According to PBE+D3(BJ), Sb2STe2 (R3m) has a cell length a of 4.144 Å, a lattice parameter c of 28.68 Å, a density of 6.198 g/cm³, a nearest-neighbor distance averaged over all atoms of 2.899 Å and a mean interlayer spacing ⟨d⟩ of 9.560 Å.
At the PBEsol level, CuAl3 (P4/mmm) shows a compression modulus of 98 GPa.